## HfTe2 (Pa-3, no. 205)
DFT (PBEsol) results
unit cell volume: 344.5 Å³
number of formula units Z: 4